Computed values

| Formula | Functional | Interface separation energy [J/m^2] | Shortest nearest-neighbour distance across the interface [Å] | Interfacial dipole shift [eV] |
|---|---|---|---|---|
| F-43m ScPtSb(100) on P4mm BaTiO3(100) | r²SCAN+rVV10 | 1.44 | 2.05 | 0.03 |